- monoclinic Ti2Mo3CoAl2 (C2/m): DFT (r2SCAN) volume of the conventional unit cell (16 atoms) 239.2 Å³
- HfTaGe2Si2 (C2): DFT (PBEsol) volume of the conventional unit cell (12 atoms) 188.6 Å³
- YTlS2 (R-3m): PET-OMAD-S (machine-learned potential) volume of the conventional unit cell (hexagonal axes, Z = 3) 300.4 Å³
- rhombohedral AgZn (R-3m): DFT (PBE) volume of the conventional unit cell (hexagonal axes, Z = 3) 98.16 Å³
- trigonal KBiMnCl6 (P-31c): r2SCAN+U+rVV10 volume of the conventional unit cell 528.8 Å³, number of atoms in the cell 18
- Mg2LuSbO6 (C2/m): DFT (PBEsol) volume of the conventional unit cell 235.8 Å³, number of formula units Z 2
- SrSnGeO5 (C2/c): DFT (r2SCAN) volume of the conventional unit cell 433.3 Å³, number of formula units Z 4
- Ti3B8 (C2/m): DFT (PBE) volume of the conventional unit cell (Z = 2) 181.5 Å³
- Zr(CO3)2 (P-1): r2SCAN+rVV10 volume of the conventional unit cell 110.9 Å³, number of atoms in the cell 9
- TaWAl6 (Cmmm): DFT (PBEsol) volume of the conventional unit cell 243.7 Å³, number of formula units Z 2
- trigonal HfNiCuAl (P-3m1): hybrid DFT (HSE06) volume of the conventional unit cell (Z = 2) 118.1 Å³, volume per atom 14.76 Å³
- orthorhombic NiP2 (Pnma): DFT (r2SCAN) volume of the conventional unit cell (12 atoms) 178.6 Å³